Simulation summary

When Rb2S6U2Zn (space group C2/m) is calculated with DFT-HSE06, the calculated direct band gap is 2.39 eV.
We ran DFT-HSE06 on the O vacancy adjacent to a N atom occupying an O lattice site (VO–NO) in C-type O3Y2 (remark: N_O–v_O(+6) has rearranged away from the named sites; N_O–v_O(+6) may not be converged) and found that its μ_spin(q = +6) is 1 μ_B.
We ran DFT-r2SCAN on Ag3CmS3 (space group R-3) and found that its maximum local spin magnetic moment μ_spin within a sphere is 6.67 μ_B.
When AgLaO3 (space group R-3c) (using the LaCuO3 cell parameters) is calculated with DFT-HSE06, the frequency of the lowest Γ-point optical mode (negative values denote imaginary frequencies) is -243.9 1/cm.
We ran r2SCAN+rVV10 on BiGaIn2 (space group P21/m) and found that its electric field gradient V_zz at In is -4.49 ×10²¹ V/m², its asymmetry parameter of the electric field gradient at In is 0.27, its absolute value of the nuclear quadrupole coupling constant of indium is 83.8 MHz, its highest nuclear quadrupole resonance frequency of indium is 13.9 MHz, its electric field gradient V_zz at Ga is -1.33 ×10²¹ V/m² and its asymmetry parameter of the electric field gradient at Ga is 0.12.
When C24H30N4O6P2 (space group P-1) is calculated with r2SCAN+rVV10 shifted to the HSE06 gap, the static refractive index n(0) is 1.79, the high-frequency relative permittivity is 3.21, the index of refraction at 589 nm is 1.85, the birefringence in the long-wavelength limit is 0.272, the 589 nm birefringence is 0.333 and the V-number is 18.
When Mn3SbTe3 (space group P63/m) is calculated with r2SCAN+rVV10, the vibrational free energy F_vib at T = 50 K is 21 meV/atom, the vibrational free energy F_vib at T = 100 K is 14 meV/atom, the vibrational free energy F_vib at T = 200 K is -13 meV/atom, the vibrational free energy F_vib at T = 298 K is -51 meV/atom, the vibrational free energy F_vib at T = 600 K is -214 meV/atom and the vibrational free energy F_vib at T = 1000 K is -489 meV/atom.
When the (110) surface of BaPdTe (space group I41md) (11.4 Å film) is calculated with DFT-r2SCAN, the surface ionization energy is 3.4 eV.
We ran r2SCAN+U+rVV10 on RbFe2Cl6 (space group C2) and found that its enthalpy of formation is -1.3 eV atom⁻¹.
We ran DFT-r2SCAN on BO4W (space group I-4) and found that its density of states within about 0.2 eV of the Fermi energy is 0.689 states/eV per atom.
When BCrNi (space group C2/m) is calculated with DFT-r2SCAN, the reflectance (λ = 450 nm) is 55 %, the reflectance (λ = 550 nm) is 57 %, the reflectance (λ = 633 nm) is 62 % and the reflectance (λ = 650 nm) is 62 %.
When O6PdV2 (space group C2/m) is calculated with DFT-r2SCAN, the minimum V–O interatomic distance is 1.66 Å and the minimum Pd–O interatomic distance is 1.96 Å.
When Mn2S4Ti (space group Imma) is calculated with DFT-r2SCAN (remark: without LO-TO splitting), the highest phonon wavenumber at q = 0 (without LO–TO splitting) is 363 1/cm.
When Ge2Hf2NbTa (space group Immm) is calculated with DFT-r2SCAN, the G is 73.9 GPa, the modulus of elasticity is 193 GPa, the Poisson coefficient is 0.30, the density ρ is 11.8 g cm⁻³, the bulk modulus B is 163 GPa and the universal anisotropy is 2.9.
We ran r2SCANh on Ge2MnSe4 (space group Pnma) and found that its max. atomic moment is 4.50 μ_B and its μ_0M_s is 0.00 T.
When Mg7O8Sr (space group P3m1) is calculated with DFT-HSE06, the enthalpy of formation is -2.7 eV atom⁻¹.
When a neutral Se vacancy (next to 1 Cd and 3 Zn) in Cd2Zn3SSe4 (space group C2) (40-atom cell, from the pure elements) is calculated with DFT-r2SCAN, the formation enthalpy is 3.5 eV.
We ran r2SCAN+rVV10 with HSE06 band edges on P42/mnm MgF2(100)/Fm-3m BaSe(100) and found that its valence-band edge of the film above that of the substrate is -5.17 eV and its conduction-band edge of the film above that of the substrate is 1.79 eV.
When Zn3SeS2 (space group Cmc21) (bands: hse06, direction: fastest, kelvin: 300, field: 100, length: 50) is calculated with ensemble Monte Carlo (on r2SCAN's valleys corrected by HSE06), the electron v_avg from x = 0 to 50 nm under an applied field of 100 kV/cm is 2.63 10⁷ cm/s and the μ_e along the field (Monte Carlo) is 600 cm²/(V s).
We ran r2SCAN+U on Fe2O6Te (space group P42/mnm) (calculated at 300 K) and found that its median heat-carrier MFP is 63 nm, its median velocity of the phonons responsible for heat conduction is 3.9 km s⁻¹ and its median τ of heat-carrying phonons is 15 ps.
When AuCuPdZr (space group Pmmm) is calculated with r2SCAN+SOC, the enthalpy of formation is -0.3 eV atom⁻¹.
When Cu8FeO22Sr6Y3 (space group P2/m) is calculated with r2SCAN+U, the enthalpy of formation is -2.2 eV atom⁻¹.
We ran r2SCAN+rVV10 on CoRuS2 (space group P-4m2) and found that its C11 is 199 GPa, its C12 is 112 GPa, its C13 is 22.3 GPa, its C33 is 42.7 GPa, its C44 is 15.2 GPa and its C66 is 136 GPa.
When Cu2O3 (space group R-3c) is calculated with r2SCAN+U, the density ρ is 6.18 g cm⁻³ and the E_compound − E_competing phases is 168 meV/atom.